Simulation summary

Fe3In4 [C2/m], at a pressure of 12 GPa by DFT-r2SCAN → calculated energy gap 0.00 eV
cubic cuprous nitride, r2SCAN-optimized structure by PBEsol-1/2 → calculated energy gap 1.37 eV; vs experiment: band gap = 1.75 eV